Crystal & Space group & Functional & Density of states at the Fermi level with spin-orbit coupling [per eV per atom] \\
\hline
trigonal Ac$_{3}$Ga$_{6}$O$_{14}$ & P321 & r2SCAN meta-GGA & 0.46 \\